## ordered Ba0.875Sr0.125 [Fm-3m]
DFT-r2SCAN results
theoretical bandgap energy: 0.0 eV

## Mg2NiRh5B2 [P4/mbm]
DFT-r2SCAN results
density ρ: 8.58 g/cm3